DFT results

Hg3Cd5As4Br4 [No. 10]
functional: r²SCAN+rVV10
mean effective mass m* of the heavier charge carrier: 0.44 m₀